Simulation summary

Compound, Symmetry, Functional, Total spin moment per formula unit [μB]
orthorhombic BaVHO2, "Cmcm, orthorhombic", r2SCAN+U+rVV10, 0.00
monoclinic NaLi3Mn4O8, "C2/m, monoclinic", DFT (r2SCAN), 0.00
Sr4GaSn3, Pmm2, DFT (r2SCAN), 0.00
Ba2CuTe3, P-1, DFT (r2SCAN), 0.00